First-principles data

NbAs (P63/mmc) / PET-MAD-S 1.6 (machine-learned potential) / unit cell volume: 70.11 Å³ / number of formula units Z: 2
C15 TaCo2 (Fd-3m, No. 227) / mBEEF / unit-cell volume (Z = 8): 300.7 Å³
CuPt-ordered GaAs0.5P0.5 (R3m, No. 160) / DFT-HSE06 / volume of the conventional unit cell (hexagonal axes, 12 atoms): 259.4 Å³
ZnPdF6 (R-3) / r²SCAN+rVV10 / conventional cell volume (hexagonal axes): 280.3 Å³ / number of formula units Z: 3
FeAl31O48 (R3, No. 146) / DFT-r2SCAN / unit cell volume (hexagonal axes): 2052 Å³ / number of formula units Z: 3
Ba3ScAlO6 (Cmmm) / rigid-ion Morse (force field) / unit cell volume (Z = 4): 692.4 Å³
RbKSb2S4 (C2, No. 5) / DFT-r2SCAN / volume of the unit cell: 505.2 Å³ / number of formula units Z: 2
C15 ZrV2 (Fd-3m, No. 227) / vdW-DF2 / unit-cell volume: 417.6 Å³ / number of atoms in the cell: 24 / volume per atom: 17.40 Å³
BaMgPF (P4/nmm, No. 129) / DFT-PBEsol / unit cell volume: 172.0 Å³ / number of formula units Z: 2
SrCaCu3 (Cmcm, No. 63) / DFT-r2SCAN / conventional cell volume: 453.2 Å³ / number of atoms in the cell: 20 / volume per atom: 22.66 Å³
Ta2AuAl (Cmm2, No. 35) / rSCAN / cell volume (Z = 2): 136.8 Å³
RbNaReBr6 (P-31c, No. 163) / r²SCAN+rVV10 / unit cell volume: 626.0 Å³ / number of atoms in the cell: 18
BiSb2Te4 (R-3m, No. 166) / r²SCAN+rVV10 / unit cell volume (hexagonal axes): 688.8 Å³ / number of formula units Z: 3 / volume per atom: 32.80 Å³
cubic BaSnO3 (Pm-3m) / DFT-PBE / unit cell volume: 72.68 Å³ / number of atoms in the cell: 5 / volume per atom: 14.54 Å³
BaScCuTe3 (P21/m, No. 11) / DFT-PBEsol / unit cell volume: 351.4 Å³ / number of atoms in the cell: 12 / volume per atom: 29.29 Å³
PtBeSi3 (R3m, No. 160) / DFT-r2SCAN / cell volume (hexagonal axes, 15 atoms): 241.5 Å³